First-principles data

Within DFT (r2SCAN), tantalum carbide (Ta3C2) (space group R-3m) is found to have a lattice mismatch strain on AlN(0001) (best symmetry-preserving match) of 0.9 %, a minimal coincident interface area (MCIA) with AlN(0001) at 2% tolerance of 8 Å², a misfit strain for the best simple symmetry-preserving match to AlN(0001) of 0.9 % and an in-plane strain for the best simple epitaxial match to (0001)-oriented AlN of 0.9 %.